Calculated properties

* ScTaO4 [Pbcn]: DFT (PBE) unit cell volume (Z = 4) 283.3 Å³
* ScRh2Ge (scandium rhodium germanide) [#139]: r2SCAN meta-GGA unit cell volume 119.0 Å³, number of formula units Z 2
* MgAlSb (magnesium aluminum antimonide) [#156]: r²SCAN+rVV10 unit cell volume (75 atoms) 1850 Å³
* intermetallic VMo2 [#63]: r2SCAN meta-GGA unit cell volume 177.2 Å³, number of atoms in the cell 12, volume per atom 14.77 Å³
* LiEuH3 (lithium europium hydride) [#221]: r2SCAN meta-GGA unit cell volume (5 atoms) 51.45 Å³, volume per atom 10.29 Å³
* B2 CoGa [Pm-3m]: HSE06 hybrid DFT unit cell volume (2 atoms) 22.89 Å³
* NbPdGa [P63/mmc]: r2SCAN meta-GGA unit cell volume (Z = 2) 93.96 Å³
* CdMnTe2 (cadmium manganese telluride) [#166]: DFT (PBE) unit cell volume (hexagonal axes) 317.6 Å³, number of atoms in the cell 12
* La3NbO7 [Pnma]: MACE-MPA-0+D3(BJ) (machine-learned potential) unit cell volume 663.2 Å³, number of atoms in the cell 44
* U2Ti3Si4 [P21/c]: r2SCAN meta-GGA unit cell volume (Z = 2) 318.1 Å³
* intermetallic YTi3 [#63]: r²SCAN+SOC unit cell volume (Z = 4) 327.0 Å³
* Na2NiCoO4 (sodium nickel cobalt oxide) [#10]: r²SCAN+U unit cell volume 76.64 Å³, number of atoms in the cell 8
* SnS (stannous sulfide) [#11]: r²SCAN+rVV10 unit cell volume (Z = 2) 97.03 Å³
* CsLuS2 (cesium lutetium sulfide) [#166]: PET-OMat-S (machine-learned potential) unit cell volume (hexagonal axes, Z = 3) 337.7 Å³, volume per atom 28.14 Å³
* ZrMoO5 (zirconium molybdenum oxide) [#14]: r²SCAN+rVV10 unit cell volume (Z = 4) 359.8 Å³
* WP (tungsten monophosphide) [#186]: r2SCAN meta-GGA unit cell volume (4 atoms) 65.05 Å³
* Li2MgF4 [Fd-3m]: r²SCAN+rVV10 unit cell volume 553.8 Å³, number of atoms in the cell 56
* intermetallic MgLaZnIn2 [#107]: SevenNet-0 (machine-learned potential) unit cell volume 249.7 Å³, number of formula units Z 2
* Au3Cd [Fm-3m]: PET-OMat-S (machine-learned potential) unit cell volume 298.7 Å³, number of atoms in the cell 16
* YO2 (yttrium oxide) [#71]: r2SCAN meta-GGA unit cell volume (12 atoms) 162.0 Å³
* ZnIn4P4Se [R3m]: HSE06 hybrid DFT unit cell volume (hexagonal axes) 758.9 Å³, number of atoms in the cell 30
* CoCuAs4 (cobalt copper arsenide) [#2]: PET-OMat-S (machine-learned potential) unit cell volume 106.4 Å³, number of formula units Z 1
* Os4FeGa5 [P4/mmm]: PET-OMat-S (machine-learned potential) unit cell volume (10 atoms) 139.3 Å³
* AgCuAl2 [I-4m2]: PET-OMat-S (machine-learned potential) unit cell volume 121.6 Å³, number of formula units Z 2
* CsSmCdSe3 (cesium samarium cadmium selenide) [#63]: PBE+D3 unit cell volume (24 atoms) 760.1 Å³
* intermetallic TaNb3V4Al4 [#25]: SevenNet-0 (machine-learned potential) (remark: doubtful: it relaxed to a cell whose proportions differ from the given one's by over 8%) unit cell volume 189.8 Å³, number of formula units Z 1
* intermetallic La2Ag3Al5 [#115]: r2SCAN meta-GGA unit cell volume 215.6 Å³, number of formula units Z 1
* BiSbOS2 [#8]: WC unit cell volume (Z = 4) 432.2 Å³
* intermetallic FeIr5In4 [#123]: DFT (PBEsol) unit cell volume (10 atoms) 158.7 Å³
* BaBeSe2 (barium beryllium selenide) [#122]: HSE06 hybrid DFT unit cell volume 399.7 Å³, number of formula units Z 4
* intermetallic Ag2Zn8Ga [#12]: DFT (PBEsol) unit cell volume (Z = 2) 327.9 Å³
* C4H14N2O11S2U [#15]: r²SCAN+rVV10 unit cell volume 1251 Å³, number of formula units Z 4